Calculated properties

| compound | space group | theory | result |
|---|---|---|---|
| SrAl2B2S7 | R32 | PBE+D3(BJ) | volume of the conventional unit cell (hexagonal axes) 952.0 Å³; number of atoms in the cell 36 |
| Cu2Ni3O8 | C2/m | r2SCAN+U | unit-cell volume 269.6 Å³; number of atoms in the cell 26 |
| Sc2PtCu2 | I4/mmm | vdW-DF3-opt2 | cell volume V 158.4 Å³; number of atoms in the cell 10; volume per atom 15.84 Å³ |
| Ni3In2Sb | P3m1 | DFT (r2SCAN) | unit-cell volume 615.6 Å³; number of formula units Z 6 |
| Pt2Mo-type VNi2 | Immm | DFT (r2SCAN) | unit cell volume (6 atoms) 66.78 Å³; volume per atom 11.13 Å³ |
| Ba2CuAl7 | P-4m2 | HSE03 | volume of the conventional unit cell 229.9 Å³; number of atoms in the cell 10 |
| LaRuPH | P4/nmm | DFT (r2SCAN) | unit cell volume (8 atoms) 131.4 Å³ |
| BaAl2ZrO6 | R32 | SevenNet-l3i5 (machine-learned potential) | conventional cell volume (hexagonal axes) 334.3 Å³; number of formula units Z 3 |
| InAlTe3 | Cm | PBE+D3(BJ) | volume of the unit cell 290.1 Å³; number of formula units Z 2 |
| YBaCuRuO5 | P4mm | DFT-PBEsol | cell volume V (Z = 1) 113.4 Å³ |
| ZrNiSi | P6_3mc | PET-OMat-S (machine-learned potential) | volume of the unit cell (Z = 2) 92.10 Å³ |
| La3LuPt4Sn2 | Amm2 | DFT-PBEsol | conventional cell volume 460.6 Å³; number of formula units Z 2 |
| sodium yttrium oxide (NaYO2) | P6_3/mmc | hybrid DFT (HSE06) | conventional cell volume 112.1 Å³; number of atoms in the cell 8 |
| LaYPt2 | Amm2 | GAM | volume of the unit cell 199.3 Å³; number of formula units Z 2 |
| Li2YO6I | R-3 | SevenNet-l3i5 (machine-learned potential) | unit-cell volume (hexagonal axes, Z = 3) 361.3 Å³ |
| OsInGa2 | P-42_1m | DFT (r2SCAN) | cell volume (Z = 4) 311.2 Å³; volume per atom 19.45 Å³ |
| SnSi4C2Ge3 | Imm2 | PET-MAD-S 1.6 (machine-learned potential) | conventional cell volume 345.2 Å³; number of formula units Z 2 |
| tetragonal CsAuBr3 perovskite | I4/mmm | DFT (r2SCAN) | unit-cell volume (20 atoms) 698.2 Å³ |
| HfVCN | P3m1 | rev-vdW-DF2 | cell volume V 41.02 Å³; number of atoms in the cell 4 |
| Sc4Ir3Cd2 | I4/mmm | DFT (r2SCAN) | cell volume (Z = 2) 328.9 Å³ |
| La4CuAu2Ge | Pmm2 | hybrid DFT (HSE06) | unit cell volume (8 atoms) 219.2 Å³ |
| Y3AgPd2Si2Ge | Amm2 | DFT (r2SCAN) | unit cell volume 348.4 Å³; number of formula units Z 2 |
| Fe2Be15B2 | R-3m | DFT (r2SCAN) | cell volume V (hexagonal axes) 434.9 Å³; number of atoms in the cell 57 |
| titanium(IV) oxide (TiO2) | P3_221 | SevenNet-l3i5 (machine-learned potential) | cell volume V 181.9 Å³; number of atoms in the cell 9; volume per atom 20.21 Å³ |